## ZrCr2Al4 (I4/mmm)
r²SCAN results
elastic stiffness C11: 206 GPa
elastic stiffness C12: 78.1 GPa
elastic stiffness C13: 36.1 GPa
elastic stiffness C33: 242 GPa
elastic stiffness C44: 90.1 GPa
elastic stiffness C66: 99.5 GPa

## AuTaF6 (R-3)
r²SCAN results
remark: elastically unstable
elastic stiffness C15: 1.5 GPa

## CdPdF6 (R-3)
r²SCAN results
elastic stiffness C15: 10.0 GPa

## La4Ir2Pd (C2/m)
r²SCAN results
elastic stiffness C11: 61.9 GPa
elastic stiffness C12: 40.4 GPa
elastic stiffness C13: 42.1 GPa
elastic stiffness C22: 88.2 GPa
elastic stiffness C23: 48.9 GPa
elastic stiffness C33: 85.7 GPa

## Cs3RhCl6 (C2/m)
r²SCAN+rVV10 results
elastic stiffness C44: 8.5 GPa
elastic stiffness C55: 12.8 GPa
elastic stiffness C66: 3.3 GPa
elastic stiffness C15: 7.3 GPa
elastic stiffness C25: -7.2 GPa
elastic stiffness C35: -4.0 GPa

## K3Co2F7 (C2)
r²SCAN+U results
elastic stiffness C11: 106 GPa
elastic stiffness C12: 36.5 GPa
elastic stiffness C13: 38.9 GPa
elastic stiffness C22: 119 GPa
elastic stiffness C23: 34.6 GPa
elastic stiffness C33: 116 GPa

## Sr2Pd3Au4 (Fmmm)
r²SCAN results
remark: elastically unstable
elastic stiffness C11: 130 GPa
elastic stiffness C12: 61.3 GPa
elastic stiffness C13: 52.1 GPa
elastic stiffness C22: 129 GPa
elastic stiffness C23: 63.8 GPa
elastic stiffness C33: 171 GPa

## Mn2IBr2F (P3m1)
r²SCAN+U+rVV10 results
elastic stiffness C11: 59.0 GPa
elastic stiffness C12: 39.7 GPa
elastic stiffness C13: 16.1 GPa
elastic stiffness C33: 36.6 GPa
elastic stiffness C44: 8.9 GPa
elastic stiffness C14: -2.6 GPa

## C9H16O4 (P-1)
r²SCAN+rVV10 results
elastic stiffness C44: 6.3 GPa
elastic stiffness C55: 14.9 GPa
elastic stiffness C66: 7.0 GPa
elastic stiffness C14: 2.6 GPa
elastic stiffness C15: -6.4 GPa
elastic stiffness C16: -0.6 GPa

## Li(NH3)B3H8 (Cc)
r²SCAN+rVV10 results
elastic stiffness C44: 5.5 GPa
elastic stiffness C55: 4.2 GPa
elastic stiffness C66: 3.1 GPa
elastic stiffness C15: 0.8 GPa
elastic stiffness C25: 0.0 GPa
elastic stiffness C35: -2.1 GPa

## Y8SiP3Se4 (R-3m)
r²SCAN results
elastic stiffness C11: 154 GPa
elastic stiffness C12: 40.6 GPa
elastic stiffness C13: 53.9 GPa
elastic stiffness C33: 134 GPa
elastic stiffness C44: 68.2 GPa
elastic stiffness C14: -19.5 GPa

## MgTlSb (Pnma)
r²SCAN+rVV10 results
elastic stiffness C11: 53.1 GPa
elastic stiffness C12: 23.0 GPa
elastic stiffness C13: 27.5 GPa
elastic stiffness C22: 65.7 GPa
elastic stiffness C23: 31.8 GPa
elastic stiffness C33: 55.4 GPa

## La2FeAl (Cm)
r²SCAN results
elastic stiffness C44: 1.8 GPa
elastic stiffness C55: 11.5 GPa
elastic stiffness C66: 21.5 GPa
elastic stiffness C15: -1.9 GPa
elastic stiffness C25: 3.2 GPa
elastic stiffness C35: -1.2 GPa

## Hf2Ni3Si (P63/mmc)
r²SCAN results
elastic stiffness C11: 334 GPa
elastic stiffness C12: 108 GPa
elastic stiffness C13: 119 GPa
elastic stiffness C33: 370 GPa
elastic stiffness C44: 81.0 GPa

## MgZr3N (Pmmm)
r²SCAN results
elastic stiffness C44: 64.2 GPa
elastic stiffness C55: 7.1 GPa
elastic stiffness C66: 73.8 GPa

## Sr6Nb2O11 (P1)
r²SCAN results
elastic stiffness C24: 1.5 GPa
elastic stiffness C25: -0.9 GPa
elastic stiffness C26: 5.4 GPa
elastic stiffness C34: -0.5 GPa
elastic stiffness C35: -1.5 GPa
elastic stiffness C36: 0.8 GPa

## Pt8Al2Sb (C2/m)
r²SCAN results
elastic stiffness C46: -15.3 GPa

## Zr2Ta3Ru (P63/mmc)
r²SCAN results
elastic stiffness C11: 284 GPa
elastic stiffness C12: 115 GPa
elastic stiffness C13: 128 GPa
elastic stiffness C33: 300 GPa
elastic stiffness C44: 64.6 GPa

## Ca2FeWO6 (P1)
r²SCAN+U results
elastic stiffness C24: 7.8 GPa
elastic stiffness C25: 5.8 GPa
elastic stiffness C26: -7.1 GPa
elastic stiffness C34: -7.8 GPa
elastic stiffness C35: 15.0 GPa
elastic stiffness C36: -9.6 GPa

## Cr3SiB4 (Pmmm)
r²SCAN results
elastic stiffness C11: 467 GPa
elastic stiffness C12: 130 GPa
elastic stiffness C13: 147 GPa
elastic stiffness C22: 581 GPa
elastic stiffness C23: 134 GPa
elastic stiffness C33: 605 GPa

## Ba2RhPdBi4 (Amm2)
r²SCAN+rVV10 results
elastic stiffness C44: 23.7 GPa
elastic stiffness C55: 20.3 GPa
elastic stiffness C66: 21.0 GPa

## Ca2GaRhO5 (Cmc21)
r²SCAN results
elastic stiffness C11: 279 GPa
elastic stiffness C12: 81.3 GPa
elastic stiffness C13: 52.6 GPa
elastic stiffness C22: 332 GPa
elastic stiffness C23: 97.1 GPa
elastic stiffness C33: 115 GPa

## LuGG (Ia-3d)
r²SCAN results
elastic stiffness C11: 295 GPa
elastic stiffness C12: 126 GPa
elastic stiffness C44: 97.7 GPa

## Y3Rh2AuZn3 (P-62m)
r²SCAN results
elastic stiffness C11: 145 GPa
elastic stiffness C12: 76.9 GPa
elastic stiffness C13: 83.0 GPa
elastic stiffness C33: 136 GPa
elastic stiffness C44: 43.3 GPa

## Sr2ZnZrS5 (Cmc21)
r²SCAN results
elastic stiffness C44: 27.6 GPa
elastic stiffness C55: 35.7 GPa
elastic stiffness C66: 34.8 GPa

## Na2Zn(SeO4)2·2H2O (P-1)
r²SCAN results
elastic stiffness C11: 99.5 GPa
elastic stiffness C12: 34.2 GPa
elastic stiffness C13: 26.2 GPa
elastic stiffness C22: 84.6 GPa
elastic stiffness C23: 30.2 GPa
elastic stiffness C33: 83.6 GPa

## Zr4SnC2Se (P-6m2)
r²SCAN results
elastic stiffness C11: 257 GPa
elastic stiffness C12: 76.8 GPa
elastic stiffness C13: 88.2 GPa
elastic stiffness C33: 274 GPa
elastic stiffness C44: 106 GPa

## Y3Zn2Ga4 (C2/m)
r²SCAN results
elastic stiffness C11: 155 GPa
elastic stiffness C12: 47.0 GPa
elastic stiffness C13: 27.0 GPa
elastic stiffness C22: 182 GPa
elastic stiffness C23: 47.3 GPa
elastic stiffness C33: 164 GPa

## MgTiZn6 (P4/mmm)
r²SCAN results
elastic stiffness C11: 137 GPa
elastic stiffness C12: 44.7 GPa
elastic stiffness C13: 83.9 GPa
elastic stiffness C33: 94.8 GPa
elastic stiffness C44: 50.5 GPa
elastic stiffness C66: 47.5 GPa

## Sr2RhCuAl4 (Amm2)
r²SCAN results
elastic stiffness C11: 119 GPa
elastic stiffness C12: 43.6 GPa
elastic stiffness C13: 29.1 GPa
elastic stiffness C22: 139 GPa
elastic stiffness C23: 24.0 GPa
elastic stiffness C33: 79.5 GPa

## TlV2Cl8 (C2/m)
r²SCAN+U+rVV10 results
elastic stiffness C44: 3.6 GPa
elastic stiffness C55: 6.8 GPa
elastic stiffness C66: 5.0 GPa
elastic stiffness C15: -1.8 GPa
elastic stiffness C25: -2.2 GPa
elastic stiffness C35: 1.9 GPa

## MnRh6Ga5 (Cmmm)
r²SCAN results
elastic stiffness C44: 98.4 GPa
elastic stiffness C55: 99.3 GPa
elastic stiffness C66: 79.4 GPa